* La1 N1 Ni2 O5 (space group P2₁): r2SCAN+U volume of the conventional unit cell 424.4 Å³, number of atoms in the cell 36
* F6 Ga1 Li1 Pd1 (space group P3̄1c): r2SCAN unit cell volume 203.7 Å³, number of formula units Z 2
* Cd1 Hg1 Se1 Te1 (space group Pmn2₁): Stillinger-Weber (force field) volume of the unit cell 245.2 Å³, number of formula units Z 2
* CoPtNi2Si4 (space group Pm): PBE unit cell volume 206.5 Å³, number of formula units Z 2
* Al1 Bi1 Mg14 (space group P6̄m2): r2SCAN volume of the conventional unit cell 360.0 Å³, number of formula units Z 1
* In3 Ru1 Sc3 Si2 (space group P6̄2m): r2SCAN volume of the conventional unit cell (Z = 1) 175.9 Å³, volume per atom 19.54 Å³
* Al4 As3 Ga1 Sb2 (space group I4̄m2): PBEsol+D3(BJ) unit cell volume (20 atoms) 498.3 Å³
* Pd2 Pt1 Ta1 (space group I4/mmm): LDA unit cell volume (8 atoms) 118.1 Å³
* Ta7 Ti3 (space group C2/m): BEEF-vdW cell volume (Z = 2) 358.7 Å³, volume per atom 17.94 Å³
* brookite TiO2 (space group Pbca): r2SCAN+D3(BJ)-ATM volume of the unit cell 255.9 Å³, number of atoms in the cell 24
* Ag2 Ge1 Hg1 Se4 (space group I4̄): HSE06 volume of the unit cell (16 atoms) 429.6 Å³
* BaBi3 (space group Pm-3m): r2SCAN+rVV10 volume of the unit cell 133.7 Å³, number of formula units Z 1